DFT results

Rh6In5Ga (Cmmm, orthorhombic) was studied in DFT-r2SCAN, where its ΔE_f equals -0.5 eV/atom. SrZr4N6 (Cmcm, orthorhombic) was studied in DFT-r2SCAN, where its density of states effective mass for electrons equals 0.91 m_0, its CB effective density of states at 300 K equals 2.2e+19 per cm³, its energy separation between the two lowest conduction bands equals 0.00 eV, its valence-band hole effective mass equals 1.4 m_0, its density of states effective mass of holes equals 2.4 m_0 and its hole effective density of states (Nv) at 300 K equals 9.3e+19 per cm³.